1. TiO<sub>2</sub> (titanium dioxide) (space group Pbcn, #60): r2SCAN, averaged at 300 K, over all directions mean hole effective mass m<sub>h</sub>* 4.07 m₀ [expt.: TiO2 (anatase, I41/amd): hole mass = 0.8 m_e]